Calculations on AsC$_2$Hf$_2$PTa$_2$ [Pm] with HSE06, intrinsic part, bands filled at 300 K (remark: two meshes differ by 77) yield a collinear spin Hall conductivity from HSE06 with spins parallel to the spin current of 112 ħ/e S/cm.